At the MS2 level, MgZn3O4 (P-4m2) shows a volume of 12 Å³ per atom.

At the PET-OMat-S (machine-learned potential) level, Be4FeGe (F-43m) shows a bulk modulus of 150 GPa.